* Zr₃Zn₃N (Fd-3m), (111) surface plane: r2SCAN meta-GGA surface energy 1.80 J/m2